compound & space group & theory & volume of the conventional unit cell (hexagonal axes, 120 atoms) [Å³] \\
\hline
rhombohedral Mo$_7$AlO$_{12}$ & #148 & r²SCAN+U & 1384 \\